* MnFeAl2 in P4/mmm: PBEsol unit cell volume 48.07 Å³, number of atoms in the cell 4
* skutterudite IrSb3: r²SCAN+D4 unit cell volume (Z = 8) 802.9 Å³
* W2SSe3 in C2/m: rev-vdW-DF2 unit cell volume 480.0 Å³, number of atoms in the cell 24
* ordered PbSe0.4Te0.6 in R-3m: PET-OMat-S (machine-learned potential) unit cell volume (hexagonal axes, 30 atoms) 995.8 Å³